DFT results

Formula	Symmetry	Functional	Result
Y5RhGa2	Pbam	DFT-r2SCAN	unscreened free-carrier plasma energy ħω_p 2.06 eV; minimum Drude plasma frequency over polarization directions 1.91 eV; lowest volume plasmon energy Ep 12.93 eV; plasmonic quality factor −ε1/ε2 at 633 nm 0.11; fraction of incident sunlight absorbed by an opaque specimen 45 %; luminous transmittance of a 10 nm thick film 30 %
SrRuIn4	Pmma	DFT-r2SCAN	unscreened free-carrier plasma energy ħω_p 3.51 eV; minimum Drude plasma frequency over polarization directions 2.57 eV; lowest volume plasmon energy Ep 12.02 eV; fraction of incident sunlight absorbed by an opaque specimen 45 %; luminous transmittance of a 10 nm thick film 20 %; spectral width of the hyperbolic regime 0.00 eV
Sc4Ni7Ge6	Im-3m	DFT-r2SCAN	unscreened free-carrier plasma energy ħω_p 2.34 eV; lowest volume plasmon energy Ep 17.18 eV; plasmonic quality factor −ε1/ε2 at 633 nm 0.16; fraction of incident sunlight absorbed by an opaque specimen 43 %; luminous transmittance of a 10 nm thick film 27 %; average interband ε₂ between 800 and 2500 nm 41
Mg2Rh2Ge	Immm	DFT-r2SCAN	unscreened free-carrier plasma energy ħω_p 5.84 eV; minimum Drude plasma frequency over polarization directions 4.54 eV; lowest volume plasmon energy Ep 17.07 eV; plasmonic quality factor −ε1/ε2 at 633 nm 0.19; fraction of incident sunlight absorbed by an opaque specimen 42 %; luminous transmittance of a 10 nm thick film 40 %
Ba3Zn3Ge2	Cmcm	DFT-r2SCAN	unscreened free-carrier plasma energy ħω_p 1.77 eV; minimum Drude plasma frequency over polarization directions 1.29 eV; lowest volume plasmon energy Ep 10.12 eV; fraction of incident sunlight absorbed by an opaque specimen 54 %; luminous transmittance of a 10 nm thick film 34 %; spectral width of the hyperbolic regime 0.00 eV
Ni2Cu5Zn2	Cm	DFT-r2SCAN	unscreened free-carrier plasma energy ħω_p 6.51 eV; minimum Drude plasma frequency over polarization directions 5.41 eV; lowest volume plasmon energy Ep 10.88 eV; plasmonic quality factor −ε1/ε2 at 633 nm 0.69; fraction of incident sunlight absorbed by an opaque specimen 29 %; luminous transmittance of a 10 nm thick film 27 %
SrZn7Al5	Imm2	DFT-r2SCAN	unscreened free-carrier plasma energy ħω_p 5.61 eV; minimum Drude plasma frequency over polarization directions 4.73 eV; lowest volume plasmon energy Ep 13.16 eV; plasmonic quality factor −ε1/ε2 at 633 nm 0.76; fraction of incident sunlight absorbed by an opaque specimen 22 %; luminous transmittance of a 10 nm thick film 12 %
Y2Ru2Sn	Immm	DFT-r2SCAN	unscreened free-carrier plasma energy ħω_p 3.39 eV; minimum Drude plasma frequency over polarization directions 3.28 eV; lowest volume plasmon energy Ep 13.71 eV; fraction of incident sunlight absorbed by an opaque specimen 44 %; luminous transmittance of a 10 nm thick film 25 %; spectral width of the hyperbolic regime 0.00 eV
LiMn3Se2S4	P-3m1	r2SCAN+rVV10	unscreened free-carrier plasma energy ħω_p 2.34 eV; minimum Drude plasma frequency over polarization directions 1.76 eV; lowest volume plasmon energy Ep 20.50 eV; fraction of incident sunlight absorbed by an opaque specimen 59 %; luminous transmittance of a 10 nm thick film 37 %; spectral width of the hyperbolic regime 0.00 eV
Sc6Ge2Te3Se	C2/m	DFT-r2SCAN	unscreened free-carrier plasma energy ħω_p 3.28 eV; minimum Drude plasma frequency over polarization directions 2.61 eV; lowest volume plasmon energy Ep 16.74 eV; fraction of incident sunlight absorbed by an opaque specimen 60 %; luminous transmittance of a 10 nm thick film 39 %; spectral width of the hyperbolic regime 0.06 eV
BaCaRu2Ge2	P4mm	DFT-r2SCAN	unscreened free-carrier plasma energy ħω_p 1.92 eV; minimum Drude plasma frequency over polarization directions 1.85 eV; lowest volume plasmon energy Ep 12.18 eV; fraction of incident sunlight absorbed by an opaque specimen 55 %; luminous transmittance of a 10 nm thick film 34 %; spectral width of the hyperbolic regime 0.00 eV
Ca3Pd6PtB2	R-3m	DFT-r2SCAN	unscreened free-carrier plasma energy ħω_p 2.77 eV; minimum Drude plasma frequency over polarization directions 2.26 eV; lowest volume plasmon energy Ep 9.50 eV; plasmonic quality factor −ε1/ε2 at 633 nm 0.27; fraction of incident sunlight absorbed by an opaque specimen 39 %; luminous transmittance of a 10 nm thick film 27 %